{"formula": "Dy2O3", "sg": "Ia-3", "case": "O vacancy, in the growth that favours it most", "xc": "r2SCAN with HSE06 band edges", "formation energy (E_F = E_g/2) [eV]": -1.10}
{"formula": "CdC4N2H4Cl2", "sg": "C2/m, #12", "case": "Br on the Cl site, chemical potentials set by the host's decomposition products", "xc": "r2SCAN+rVV10 with HSE06 band edges", "remark": "further charges may be stable", "formation energy (E_F = E_g/2) [eV]": 0.02}
{"formula": "chalcopyrite InGaP2", "case": "P-on-Ga antisite, Δμ at the growth limit of lowest defect ΔH_f", "xc": "r2SCAN with HSE06 band edges", "formation energy (E_F = E_g/2) [eV]": 1.69}
{"formula": "delafossite CuAlO2", "sg": "R-3m, #166", "case": "Cu-on-Al antisite, Δμ at the growth limit of lowest defect ΔH_f", "xc": "r2SCAN with HSE06 band edges", "remark": "further charges may be stable", "formation energy (E_F = E_g/2) [eV]": 0.20}
{"formula": "pyrite-type CdS2", "sg": "Pa-3, #205", "case": "S-site vacancy, Δμ at the growth limit of lowest defect ΔH_f", "xc": "r2SCAN with HSE06 band edges", "formation energy (E_F = E_g/2) [eV]": 0.84}
{"formula": "AgNiSbS3", "sg": "P212121, #19", "case": "Ni-on-Ag antisite, Δμ at the growth limit of lowest defect ΔH_f", "xc": "r2SCAN with HSE06 band edges", "remark": "further charges may be stable", "formation energy (E_F = E_g/2) [eV]": 0.32}
{"formula": "CdZn4Se4S", "sg": "Imm2, #44", "case": "S-site vacancy, Δμ at the growth limit of lowest defect ΔH_f", "xc": "r2SCAN with HSE06 band edges", "remark": "further charges may be stable", "formation energy (E_F = E_g/2) [eV]": 1.17}
{"formula": "beta-Ca2SiO4", "sg": "P21/c", "case": "Si vacancy, in the growth that favours it most", "xc": "r2SCAN with HSE06 band edges", "remark": "further charges may be stable", "formation energy (E_F = E_g/2) [eV]": 2.31}
{"formula": "corundum-type Mg4Nb2O9", "case": "Mg-site vacancy, 4d site at (1/3, 2/3, 0.02), at the chemical potential limit minimizing the defect formation energy", "xc": "r2SCAN with HSE06 band edges", "formation energy (E_F = E_g/2) [eV]": 1.68}
{"formula": "orthorhombic Cu8SiSe6", "case": "Ni on the Cu site, 4b lattice site, (x, y, z) = (0.19, 0.0, 0.21), growth limit where this defect forms most easily", "xc": "r2SCAN with HSE06 band edges", "remark": "further charges may be stable; By its imaginary polar vibration the perfect crystal would distort at 0 K, and these numbers are for the undistorted form", "formation energy (E_F = E_g/2) [eV]": 0.62}
{"formula": "BaAgSF", "sg": "P4/nmm, #129", "case": "F-site vacancy, Δμ at the growth limit of lowest defect ΔH_f", "xc": "r2SCAN with HSE06 band edges", "remark": "further charges may be stable", "formation energy (E_F = E_g/2) [eV]": 1.19}
{"formula": "BaLa2PtO5", "sg": "P4/mbm, #127", "case": "K on the Ba site, Δμ at the growth limit of lowest defect ΔH_f", "xc": "r2SCAN with HSE06 band edges", "remark": "further charges may be stable", "formation energy (E_F = E_g/2) [eV]": -1.00}
{"formula": "MgCdSi2P4", "sg": "I-4, #82", "case": "Li on the Mg site, Δμ at the growth limit of lowest defect ΔH_f", "xc": "r2SCAN with HSE06 band edges", "remark": "further charges may be stable", "formation energy (E_F = E_g/2) [eV]": 0.48}
{"formula": "Bi3In5S12", "sg": "C2/m, #12", "case": "F on the S site, 4i site at (0.19, 0, 0.35), under the growth conditions most favorable for the defect", "xc": "r2SCAN with HSE06 band edges", "formation energy (E_F = E_g/2) [eV]": -0.16}
{"formula": "SnO", "sg": "Pmn21, #31", "case": "In on the Sn site, Δμ at the growth limit of lowest defect ΔH_f", "xc": "r2SCAN+rVV10 with HSE06 band edges", "remark": "further charges may be stable", "formation energy (E_F = E_g/2) [eV]": 0.91}
{"formula": "Li2SrGeS4", "sg": "I-42m, #121", "case": "H interstitial, Δμ at the growth limit of lowest defect ΔH_f", "xc": "r2SCAN with HSE06 band edges", "formation energy (E_F = E_g/2) [eV]": 1.76}
{"formula": "CaAgBi", "sg": "P63mc", "case": "Sn on Bi's site, in the growth that favours it most", "xc": "r2SCAN+rVV10 with HSE06 band edges", "remark": "Its formation energy is below zero at every Fermi level, so either the crystal takes up this defect in bulk, or a competing phase that would limit it isn't listed", "formation energy (E_F = E_g/2) [eV]": -0.30}
{"formula": "β-Zn2P2O7", "sg": "C2/m, #12", "case": "In on the Zn site, Δμ at the growth limit of lowest defect ΔH_f", "xc": "r2SCAN with HSE06 band edges", "formation energy (E_F = E_g/2) [eV]": 0.00}
{"formula": "CaFe2O4-type SrIn2O4", "case": "Sn on the In site, growth environment most conducive to this defect, lattice site 4c (0.08, 0.25, 0.89)", "xc": "r2SCAN with HSE06 band edges", "remark": "further charges may be stable", "formation energy (E_F = E_g/2) [eV]": -1.23}
{"formula": "GeSb2Te4", "sg": "R3m, #160", "case": "Pm on the Sb site, Wyckoff site 3a, (x, y, z) = (0, 0, 0.48), atomic chemical potentials minimizing the defect formation energy", "xc": "r2SCAN+rVV10 with HSE06 band edges", "formation energy (E_F = E_g/2) [eV]": 0.56}
{"formula": "MgCd4S5", "sg": "R3m, #160", "case": "S-site vacancy, Wyckoff site 3a, (x, y, z) = (0, 0, 0.15), atomic chemical potentials minimizing the defect formation energy", "xc": "r2SCAN+rVV10 with HSE06 band edges", "formation energy (E_F = E_g/2) [eV]": 1.17}
{"formula": "BiSbTe3", "sg": "P2/m, #10", "case": "Sb-on-Bi antisite, Δμ at the growth limit of lowest defect ΔH_f", "xc": "r2SCAN+rVV10 with HSE06 band edges", "formation energy (E_F = E_g/2) [eV]": 0.01}
{"formula": "SrMoO4", "sg": "P21/c", "case": "Cl on O's site, site 4e at 0.34 0.6 0.01, in the growth that favours it most", "xc": "r2SCAN with HSE06 band edges", "remark": "further charges may be stable", "formation energy (E_F = E_g/2) [eV]": 0.87}
{"formula": "chalcopyrite BeSiP2", "case": "Si-site vacancy, Δμ at the growth limit of lowest defect ΔH_f", "xc": "r2SCAN with HSE06 band edges", "remark": "further charges may be stable", "formation energy (E_F = E_g/2) [eV]": 2.81}